Computed values

Ca3Ag3Mg4F17 in Pmc21; r2SCAN+rVV10; shear modulus 39 GPa; Young's modulus 99 GPa
orthorhombic Ca₃MgPd₂ in No. 71; r2SCAN; shear modulus 19.0 GPa; Young's modulus 49.7 GPa; Poisson ratio 0.31; density 3.93 g/cm³; hydrostatic bulk modulus 43.1 GPa; universal anisotropy index 0.68
orthorhombic CH₅FO₄PSc in No. 19; r2SCAN+rVV10; shear modulus 27.6 GPa; Young's modulus 59.8 GPa; Poisson ratio 0.08; density 2.29 g/cm³; hydrostatic bulk modulus 23.1 GPa; universal anisotropy index 1.3
tetragonal La₅AsSe₄ in No. 139; r2SCAN+rVV10; shear modulus 38.2 GPa; Young's modulus 98.1 GPa; Poisson ratio 0.28; density 6.36 g/cm³; hydrostatic bulk modulus 75.2 GPa; universal anisotropy index 2.5
KSmP2S7 in P21/c; r2SCAN; shear modulus 12.0 GPa; Young's modulus 30.7 GPa; Poisson ratio 0.28; density 2.89 g/cm³; hydrostatic bulk modulus 22.3 GPa; universal anisotropy index 0.99
orthorhombic Y₂AuGa in No. 38; r2SCAN; shear modulus 39.1 GPa; Young's modulus 101 GPa; Poisson ratio 0.29; density 7.74 g/cm³; hydrostatic bulk modulus 80.0 GPa; universal anisotropy index 1.1
WC-type HfS in P-6m2; r2SCAN; shear modulus 101 GPa; Young's modulus 251 GPa; Poisson ratio 0.24; density 10.2 g/cm³; hydrostatic bulk modulus 159 GPa; universal anisotropy index 0.50
orthorhombic Sc₂CoCuSn₂ in No. 26; PBEsol; shear modulus 41 GPa; Young's modulus 110 GPa
triclinic RuGe₄P₄ in No. 1; r2SCAN; shear modulus 84.1 GPa; Young's modulus 202 GPa; Poisson ratio 0.20; density 5.24 g/cm³; hydrostatic bulk modulus 113 GPa; universal anisotropy index 0.52
orthorhombic Ca₄MnN₄ in No. 62; r2SCAN; shear modulus 40.7 GPa; Young's modulus 102 GPa; Poisson ratio 0.26; density 3.08 g/cm³; hydrostatic bulk modulus 67.1 GPa; universal anisotropy index 0.57
Ti4V3Mn5 in Amm2; r2SCAN; shear modulus 73.0 GPa; Young's modulus 179 GPa; Poisson ratio 0.23; density 6.04 g/cm³; hydrostatic bulk modulus 110 GPa; universal anisotropy index 0.25
orthorhombic SnSO₄ in No. 62; r2SCAN+rVV10; shear modulus 16.4 GPa; Young's modulus 41.6 GPa; Poisson ratio 0.27; density 4.31 g/cm³; hydrostatic bulk modulus 26.5 GPa; universal anisotropy index 0.81 [measured: density 4.2 g/cm³]
triclinic Ag₅Au₃S₄ in No. 1; r2SCAN; shear modulus 6.9 GPa; Young's modulus 19.4 GPa; Poisson ratio 0.39; density 7.69 g/cm³; hydrostatic bulk modulus 18.0 GPa; universal anisotropy index 5.5
tetragonal Fe₇Si in No. 139; r2SCAN; shear modulus 73.5 GPa; Young's modulus 193 GPa; Poisson ratio 0.31; density 7.55 g/cm³; hydrostatic bulk modulus 173 GPa; universal anisotropy index 1.9 [measured: Fe7Si (phase not stated): density 7.49 g/cm³ (initial density of shock-wave samples)]
monoclinic Mn₅VO₁₂ in No. 12; r2SCAN+U+rVV10; shear modulus 51.9 GPa; Young's modulus 127 GPa; Poisson ratio 0.23; density 4.54 g/cm³; hydrostatic bulk modulus 43.9 GPa; universal anisotropy index 13
tetragonal ZrNi₉Al₂ in No. 123; r2SCAN; shear modulus 93.9 GPa; Young's modulus 243 GPa; Poisson ratio 0.29; density 8.05 g/cm³; hydrostatic bulk modulus 197 GPa; universal anisotropy index 0.78